Computed values

According to r2SCAN, CoGeTi [#62] has a cell volume per atom of 13.7 Å³ per atom.